Crystal & Symmetry & Theory & Result \\
\hline
wolframite-type ScNbO4 & P2/c & DFT-HSE06 & cell volume 138.7 Å³; number of atoms in the cell 12; volume per atom 11.56 Å³ \\
Sc3AlN4 & Cmmm & DFT-PBEsol & cell volume 168.5 Å³; number of formula units Z 2 \\
zirconium thallium carbide MAX phase & - & DFT-r2SCAN & cell volume 148.5 Å³; number of atoms in the cell 8 \\
B4N3P & R-3m & r2SCAN+D3(BJ) & cell volume (hexagonal axes, 48 atoms) 532.2 Å³ \\
Li3CaF5 & Cmcm & DFT-r2SCAN & cell volume (Z = 4) 349.2 Å³ \\
LiNiCuSi & F-43m & DFT-r2SCAN & cell volume (16 atoms) 174.4 Å³; volume per atom 10.90 Å³ \\
Fe3Sb & Pm-3m & PET-OMat-S (machine-learned potential) & cell volume 54.59 Å³; number of formula units Z 1 \\
Ca2Cu3Ge5 & Ibam & DFT-r2SCAN & cell volume (Z = 4) 715.6 Å³; volume per atom 17.89 Å³ \\
BeGeO4Pb & Cm & DFT-r2SCAN & cell volume (14 atoms) 189.4 Å³; volume per atom 13.53 Å³ \\
CsKZn2Sb2 & C2/m & PET-MAD-S 1.6 (machine-learned potential) & cell volume 402.0 Å³; number of formula units Z 2; volume per atom 33.50 Å³ \\
Cd2S4SeZn3 & R3m & DFT-PBEsol & cell volume (hexagonal axes) 658.3 Å³; number of formula units Z 3 \\
tungsten trisulphide & Pm-3m & DFT-PBEsol & cell volume (Z = 1) 99.74 Å³; volume per atom 24.94 Å³ \\